At the r²SCAN with HSE06 band edges level, brownmillerite Sr2In2O5 in Ima2 shows a p-type pinning level above the valence band edge of 0.18 eV and a depth of the n-type pinning level below E_C of -0.48 eV.
At the r²SCAN with HSE06 band edges level, stannite CuZn2GaSe4 in I-42m shows a p-type pinning level above the valence band edge of 0.26 eV and a depth of the n-type pinning level below E_C of 0.55 eV.
At the r²SCAN+rVV10 with HSE06 band edges level, 2H-tungsten disulphide (remark: only lower bounds) shows a p-type pinning level above the valence band edge of -1.60 eV and a depth of the n-type pinning level below E_C of -1.03 eV.
According to r²SCAN with HSE06 band edges, CuHg₂GaS₄ in I4̄ has a p-type pinning level above the valence band edge of 0.23 eV and a depth of the n-type pinning level below E_C of -0.11 eV.
According to r²SCAN with HSE06 band edges, Mg₂NbN₃ in C2/c has a p-type pinning level above the valence band edge of 0.77 eV and a depth of the n-type pinning level below E_C of 0.01 eV.
At the r²SCAN with HSE06 band edges level, Aurivillius-phase strontium bismuth niobium oxide in Cmc2₁ shows a p-type pinning level above the valence band edge of 1.75 eV and a depth of the n-type pinning level below E_C of 0.49 eV.
At the r²SCAN with HSE06 band edges level, Ba₂SrTeO₆ in R3̄ (remark: only lower bounds) shows a p-type pinning level above the valence band edge of 1.04 eV and a depth of the n-type pinning level below E_C of 1.45 eV.
At the r²SCAN with HSE06 band edges level, K₂(OH)Br in P2₁/m (remark: only lower bounds) shows a p-type pinning level above the valence band edge of 1.57 eV and a depth of the n-type pinning level below E_C of -0.25 eV.